Calculated properties

We ran BEEF-vdW on KB3S5 in P1 and found that its softest optical mode frequency at q = 0 (negative if unstable) is 70.50 cm-1.

When MgZnO2 in C2/m (+3% biaxial strain in the (001) plane) is calculated with r²SCAN, the reciprocal of the direction-averaged inverse hole effective mass is 1.058 m₀, the strain energy is 18.07 meV/atom and the mean in-plane normal stress in the tension-positive convention is 9.852 GPa.

We ran r²SCAN on ZrNb(PO4)3 in R3c and found that its maximum longitudinal piezoelectric stress coefficient is 0.09 C/m², its maximum shear piezoelectric coefficient d is 2.7 pC/N, its unsigned hydrostatic piezo coefficient d<sub>h</sub> is 0.3 pC/N, its max. thickness-mode k² is 0.0 %, its maximum thickness-shear-mode (TSM) coupling coefficient k² is 0.1 % and its maximum effective transverse piezoelectric coefficient e<sub>31</sub>,f is 0.13 C/m².

When cubic Sr2CdWO6 is calculated with r²SCAN, the Pugh's ductility index (B/G) is 2.83, the longitudinal elastic wave velocity (v<sub>l</sub>) is 5.53 km/s, the sound velocity v<sub>T</sub> (shear mode) is 2.71 km/s, the v<sub>m</sub> is 3.04 km/s, the Debye temperature θ<sub>D</sub> is 377 K and the minimum lattice thermal conductivity κ<sub>min</sub> is 1.1 W/(m·K).

When chalcopyrite AgAlS<sub>2</sub> is calculated with r²SCAN, the hole Fröhlich mass is 1.5 m₀ and the Frohlich mass (electron) is 0.24 m₀.

We ran r2SCAN+U on CaLaMnTiO6 in Pc and found that its effective electron mass along c* is 0.45 m₀, its electron effective mass along b is 1.1 m₀ and its electron effective mass m<sub>e</sub>* along the a direction is 1.1 m₀.

We ran PBEsol on Be2Zn3SSe4 in R3m and found that its static dielectric constant ε<sub>0</sub> is 9.1.

We ran r2SCAN+U on CaCr2O(PO4)2 in Pnma and found that its magnetic polarization J is 0.43 T.

When ZrW2Mo5 in I4/mmm is calculated with PET-OMat-S (machine-learned potential), the formation energy from the elements is -0.02 eV atom⁻¹.

When In<sub>3</sub>VO<sub>6</sub>(14-50) surface in #148 (terminated by O (out of InO<sub>2</sub>) over O, InO (out of InO<sub>2</sub>) and In<sub>2</sub>O<sub>3</sub>) is calculated with r²SCAN, the scalar surface stress ½ Tr f (positive if tensile) is 1.1 N/m.

When EuAuSb in #194 is calculated with r2SCAN+rVV10, the optical dielectric constant (real part, 633 nm) is 17 and the dielectric loss factor ε″ at 633 nm wavelength is 22.

When Al<sub>2</sub>Ga<sub>3</sub>N<sub>3</sub>O<sub>3</sub> in #25 is calculated with HSE06, the electron effective mass is 0.30 m₀.

When Cs2NaScCl6 double perovskite in Fm-3m (-2% biaxial strain in the (001) plane) is calculated with PET-MAD-S 1.6 (machine-learned potential), the volume per atom is 28.0 Å³/atom.

When Ga(SeH)Se in Pna21 is calculated with r²SCAN, the electron effective mass is 0.37 m₀.

We ran r²SCAN on MgZnPdO<sub>4</sub> in #74 and found that its r.m.s. amplitude of vibration of palladium parallel to the a axis at 298 K is 0.056 Å, its b-axis RMS displacement of Pd at 298 K is 0.048 Å, its rms vibrational amplitude of palladium in the c direction at 298 K is 0.054 Å, its r.m.s. amplitude of vibration of oxygen parallel to the a axis at 298 K is 0.072 Å, its b-axis RMS displacement of O at 298 K is 0.066 Å and its rms vibrational amplitude of oxygen in the c direction at 298 K is 0.071 Å.

We ran HSE06 on La<sub>5</sub>Ti<sub>2</sub>O<sub>12</sub> in #12 and found that its max abs(m) in O atomic spheres is 0.17 μB.